Q: What does DFT-PBEsol give for CaPb2SnTe4 (P4/mmm, No. 123)?
A: The calculated smallest direct gap is 0.759 eV.